Computed values

Li2Ni3O6 in C2/m by r²SCANh → calculated minimum direct energy gap 0.48 eV, mass density 4.83 g cm⁻³